Calculated properties

- galaxite (manganese(II) aluminate): DFT-r2SCAN mean spins with what they induce (Mn) 4.97 μB
- Ba<sub>2</sub>AlIrO<sub>6</sub> in Fm-3m: DFT-r2SCAN mean spins with what they induce (Ir) 1.99 μB
- MgMnP<sub>2</sub>O<sub>7</sub> in C2: r2SCAN+U mean spins with what they induce (Mn) 5 μB
- ZrCo2Zn in Fm-3m: DFT-r2SCAN mean spins with what they induce (Co) 0.88 μB
- Pb<sub>2</sub>VO(PO<sub>4</sub>)<sub>2</sub> in P2<sub>1</sub>/c: r2SCAN+U mean spins with what they induce (V) 1 μB
- BiCu<sub>2</sub>Br<sub>6</sub> in P-1: r2SCAN+U+rVV10 mean spins with what they induce (Cu) 0.50 μB
- CsW3Cl9 in P-3: r2SCAN+U+rVV10 mean spins with what they induce (W) 2 μB
- Dy<sub>3</sub>NiGaSe<sub>7</sub> in P6<sub>3</sub>: DFT-r2SCAN mean spins with what they induce (Ni) 1.9 μB
- YV<sub>6</sub>Sn<sub>4</sub> in R-3m: DFT-r2SCAN (remark: With all its spins parallel, the crystal lies 53 meV per spin above this order in r2SCAN, which is far more than in the model. So its spins don't follow the model, and none of these values can be relied on) mean spins with what they induce (V) 1.8 μB
- BaGaWO<sub>5</sub> in C2/c: r2SCAN+U mean spins with what they induce (W) 1 μB
- HfVRhAl in F-43m: DFT-r2SCAN mean spins with what they induce (V) 3 μB
- Zn<sub>2</sub>V<sub>3</sub>O<sub>8</sub> in R-3m: r2SCAN+U mean spins with what they induce (V) 1 μB
- B2 CoAl in Pm-3m: DFT-r2SCAN (remark: The state that began with all its spins parallel has moments of quite other sizes, and lies 21 meV per spin above this order in r2SCAN, which is far less than in the model. So its spins don't follow the model, and none of these values can be relied on) mean spins with what they induce (Co) 0.38 μB
- MgTi<sub>2</sub>FeIr<sub>2</sub>Ga<sub>2</sub> in P-4m2: DFT-r2SCAN mean spins with what they induce (Fe) 2.4 μB
- BaTa(PO4)2 in C2/m: DFT-r2SCAN mean spins with what they induce (Ta) 1 μB
- RbCuFe<sub>2</sub>Cl<sub>8</sub> in C2/m: r2SCAN+U+rVV10 mean spins with what they induce (Fe) 5 μB
- NaHgMnCl<sub>6</sub> in C2/c: r2SCAN+U+rVV10 mean spins with what they induce (Mn) 4 μB
- Ti<sub>5</sub>CoSb<sub>3</sub> in P6<sub>3</sub>/mcm: DFT-r2SCAN (remark: With all its spins parallel, the crystal lies 4.5 meV per spin above this order in r2SCAN, which is far less than in the model. So its spins don't follow the model, and none of these values can be relied on) mean spins with what they induce (Co) 1.3 μB
- C10H12MnN2O8S2 in P21/c: r2SCAN+rVV10 mean spins with what they induce (Mn) 5 μB
- quadruple perovskite Mn4Cu3TmO12: DFT-r2SCAN mean spins with what they induce (Mn) 2.49 μB
- Ca6MnO8 in Fm-3m: r2SCAN+U mean spins with what they induce (Mn) 3 μB
- Rb<sub>2</sub>TcCl<sub>6</sub> (rubidium hexachlorotechnetate) in Fm-3m: r2SCAN+rVV10 mean spins with what they induce (Tc) 3 μB
- TiNiP in P-62m: DFT-r2SCAN mean spins with what they induce (Ti) 0.45 μB
- Gd2O2Se in P-3m1: DFT-r2SCAN mean spins with what they induce (Gd) 7 μB